* Ta3GaC [Cmcm], (0 1 0) slab: r2SCAN (remark: on (010), next to Ta) barrier to splitting adsorbed H2O in r2SCAN 0.19 eV, energy of H2O's fragments side by side in r2SCAN -2.27 eV
* rhombohedral GaF3, holes in the valence band: HSE06 with spin–orbit coupling (remark: The holes are so heavy that they may hop rather than move in bands, which the calculation assumes) Seebeck coefficient at 600 K (doping 1e+18 per cm³) 913 μV/K, Seebeck coefficient at 600 K (doping 1e+19 per cm³) 715 μV/K, Seebeck coefficient at 600 K (doping 1e+20 per cm³) 517 μV/K, Seebeck coefficient at 600 K (doping 1e+21 per cm³) 318 μV/K